DFT results

1. Tl4Fe3Mn2 (P-3m1, no. 164), at 12 GPa: HSE06 density of states within about 0.2 eV of the Fermi energy 0.301 states/eV per atom, spin polarisation in the vicinity of the Fermi level -20.72 %, largest local spin magnetic moment μ_spin 4.086 μ_B
2. Sr2Zn3Al (P-6m2), +1% biaxial strain in the (11-20) plane: WC density of states within about 0.2 eV of the Fermi energy 0.644 states/eV per atom
3. Ag2YLa(110) (Fm-3m, no. 225), thickness t = 7.8 Å: r²SCAN+SOC (remark: doubtful) density of states within about 0.2 eV of the Fermi energy 1.022 states/eV per atom
4. InHfTi2N4 (P2/m), +2.25% shear strain between [001] and [010]: OFR2 density of states within about 0.2 eV of the Fermi energy 0.485 states/eV per atom
5. CaAs (Fm-3m, no. 225): r²SCAN+D3(BJ) density of states within about 0.2 eV of the Fermi energy 1.572 states/eV per atom, mean Fermi speed 2.854 10⁵ m/s
6. Fe4RuHf (F-43m, no. 216): r2SCAN density of states within about 0.2 eV of the Fermi energy 0.506 states/eV per atom, spin polarisation in the vicinity of the Fermi level -31.38 %, largest local spin magnetic moment μ_spin 2.744 μ_B
7. PbMo3 (Pm-3n, no. 223): r2SCAN density of states within about 0.2 eV of the Fermi energy 0.612 states/eV per atom, arithmetic mean of the Voigt and Reuss shear moduli 91.54 GPa, VRH-averaged elastic modulus E 241.0 GPa, elastic tensor component C11 376.5 GPa, elastic tensor component C12 139.9 GPa, elastic tensor component C44 77.04 GPa
8. Rh4SrP3 (P4/mmm, no. 123): BLYP density of states within about 0.2 eV of the Fermi energy 0.408 states/eV per atom